Calculated properties

## Rb3AgO(NO3)F (P-6)
r2SCAN results
cell volume V (10 atoms): 207.5 Å³

## Al8N2As4SbP (Fmm2, No. 42)
r2SCAN results
cell volume V: 1230 Å³
number of formula units Z: 4

## Cs2PdTe2 (Immm, No. 71)
SevenNet-0 (machine-learned potential) results
cell volume V: 407.0 Å³
number of formula units Z: 2
volume per atom: 40.70 Å³

## Lu7YInAl7O24 (P-1)
PBE0 results
cell volume V: 829.6 Å³
number of atoms in the cell: 80

## CrFeB2 (Pmc2_1, No. 26)
r2SCAN results
cell volume V (8 atoms): 66.80 Å³
volume per atom: 8.350 Å³

## TaW2Co2 (I4/mmm, No. 139)
LDA results
cell volume V (Z = 2): 135.7 Å³
volume per atom: 13.57 Å³

## Na7Zn2Te (R3m)
PBE results
cell volume V (hexagonal axes): 1824 Å³
number of atoms in the cell: 60

## Au2HgInSn (P-6m2)
PBE+D3(BJ) results
cell volume V: 232.5 Å³
number of formula units Z: 2

## ordered Sr2.5Ca0.5Ag2Hg (C2/m, No. 12)
PBEsol results
cell volume V: 676.0 Å³
number of atoms in the cell: 24

## Tl4NiPtBr8 (I4/mmm, No. 139)
PBEsol results
cell volume V: 912.6 Å³
number of atoms in the cell: 28

## Ti5BSn3 (P6_3/mcm, No. 193)
r2SCAN results
cell volume V (Z = 2): 308.2 Å³

## copper germanate (R-3, No. 148)
r2SCAN+U results
cell volume V (hexagonal axes): 1539 Å³
number of atoms in the cell: 90

## BaAg2HfSe4 (I222)
PBEsol results
cell volume V: 430.5 Å³
number of atoms in the cell: 16

## RuCuAl2 (P63mc)
MACE-MPA-0 (machine-learned potential) results
cell volume V: 116.5 Å³
number of formula units Z: 2
volume per atom: 14.57 Å³

## Li2PbSSe2 (Cmc2_1, No. 36)
r2SCAN results
cell volume V: 613.5 Å³
number of formula units Z: 4

## CdGeIn4O8 (R3m, No. 160)
r2SCAN results
cell volume V (hexagonal axes, 42 atoms): 580.2 Å³